DFT results

Within r2SCAN, La<sub>2</sub>Ni<sub>3</sub>PtGe<sub>4</sub> (P-4m2, tetragonal) is found to have an energy above hull of 3 meV/atom, a cohesive energy of 5.09 eV/atom, a states at Fermi level of 0.54 per eV per atom, an unenhanced Sommerfeld coefficient of 12.7 mJ/(mol K²), a density of 8.87 g/cm³ and a formation energy with spin-orbit coupling of -0.782 eV/atom.
LaCuGe<sub>3</sub> (P2/m, monoclinic) was studied in r2SCAN, where its energy above hull equals 47 meV/atom, its cohesive energy equals 4.39 eV/atom, its states at Fermi level equals 0.22 per eV per atom, its unenhanced Sommerfeld coefficient equals 2.55 mJ/(mol K²) and its density equals 6.93 g/cm³.
Within PBEsol+DMFT, HfTa<sub>2</sub>MoC<sub>3</sub> (Cm, monoclinic) is found to have an electronic heat capacity coefficient γ of 2.065 mJ/(mol K²).
Lu<sub>3</sub>IrCo<sub>2</sub> (P-3m1, trigonal) was studied in PBEsol+DMFT, where its electronic heat capacity coefficient γ equals 12.192 mJ/(mol K²).
Mn<sub>3</sub>SeS<sub>3</sub> (I-43m, cubic) was studied in r2SCAN, where its energy above hull equals 51 meV/atom, its cohesive energy equals 3.92 eV/atom, its states at Fermi level equals 0.29 per eV per atom, its unenhanced Sommerfeld coefficient equals 4.83 mJ/(mol K²) and its density equals 4.27 g/cm³.
Y2NiGa8 (P4/mmm) was studied in r2SCAN, where its energy above hull equals 35 meV/atom, its cohesive energy equals 3.74 eV/atom, its states at Fermi level equals 0.32 per eV per atom, its unenhanced Sommerfeld coefficient equals 8.2 mJ/(mol K²) and its density equals 6.72 g/cm³.
Within r2SCAN, Mn4B3 (Pnma) is found to have an energy above hull of 78 meV/atom, a cohesive energy of 4.82 eV/atom, a states at Fermi level of 0.42 per eV per atom, an unenhanced Sommerfeld coefficient of 7.00 mJ/(mol K²) and a density of 6.70 g/cm³.
UNpIr6 (P4/mmm) was studied in r2SCAN, where its energy above hull equals 0.0 meV/atom, its cohesive energy equals 7.19 eV/atom, its states at Fermi level equals 0.57 per eV per atom, its unenhanced Sommerfeld coefficient equals 10.80 mJ/(mol K²), its density equals 20.51 g/cm³ and its formation energy with spin-orbit coupling equals -0.667 eV/atom.